With r2SCAN+rVV10 with HSE06 band edges, we obtain for CuInS2(110) covered by MgSc2S4(110) a VBO (MgSc2S4 relative to CuInS2) of -1.45 eV and a CBO (MgSc2S4 relative to CuInS2) of -0.0286 eV.
With r²SCAN, we obtain for SrAg2InF8 [P-1] an average partial charge on silver by Bader partitioning of 1.08 e, an average partial charge on strontium by Bader partitioning of 1.73 e, an average partial charge on indium by Bader partitioning of 2.20 e and an average partial charge on fluorine by Bader partitioning of -0.76 e.
With r²SCAN, we obtain for Fe4Ni5Pd2 [C2/m] an atomic volume of 12 Å^3/atom.
Calculations on La_Ca–V_Ca in alpha-calcium fluoride with HSE06 (remark: the host may rearrange around La_Ca–v_Ca(+1); the host may rearrange around v_Ca(0)) yield an E_bind ((La_Ca–V_Ca)• formed from La_Ca• + V_Ca×, isolated defects minus complex) of 0.38 eV.
With HSE03, we obtain for CaYGaSi [Amm2] a calculated energy gap of 0.0 eV.
Calculations on Ca3Ga2Si2 [Immm] with r²SCAN yield a reflectance at 450 nm of 44 %, a reflectance at 550 nm of 42 %, a reflectance at 633 nm of 40 % and a reflectance at 650 nm of 39 %.
With r²SCAN, we obtain for Rb3(O2)F2 [Immm] a Vzz(O) of -25.0 ×10²¹ V/m², an asymmetry parameter of the electric field gradient at O of 0.84, an O quadrupolar coupling constant CQ (absolute value) of 15.5 MHz, a frequency of the uppermost O NQR line of 4.20 MHz, a Vzz(F) of -0.10 ×10²¹ V/m² and an asymmetry parameter of the electric field gradient at F of 0.66.
With r2SCAN+U and HSE06, we obtain for BaCuCoF6 [C2] a highest polar LO phonon frequency of 519 1/cm.
With r2SCAN+rVV10, we obtain for a-Si70N30 (mass density 2.268 g cm⁻³) (remark: a learned potential made the glass) a Cahill-Pohl minimum thermal conductivity at 300 K of 1.1 W/m·K, a high-T Cahill-Watson-Pohl minimum thermal conductivity of 1.4 W/m·K, a longitudinal sound velocity vl of 7.72 km/s and a transverse sound velocity vt of 4.68 km/s.
Calculations on electrons in YPSe2S2 [P-1] with HSE06 + spin-orbit coupling yield a S at carrier concentration 1e+18 cm⁻³ and T = 600 K of -637 μV K⁻¹, a S at carrier concentration 1e+19 cm⁻³ and T = 600 K of -439 μV K⁻¹, a S at carrier concentration 1e+20 cm⁻³ and T = 600 K of -246 μV K⁻¹ and a S at carrier concentration 1e+21 cm⁻³ and T = 600 K of -83 μV K⁻¹.
Calculations on ScPd2Sb [Fm-3m] with r²SCAN yield an atomic volume of 18 Å^3/atom.
With r2SCANh, we obtain for Mg2Hg2Se3Te [R3m] ((11-20) biaxial strain, ε = +1%) a calculated minimum direct band gap of 0.814 eV, a total energy per atom referenced to zero strain of 1.364 meV/atom and a mean in-plane stress σ∥ (positive = tensile) of 0.747 GPa.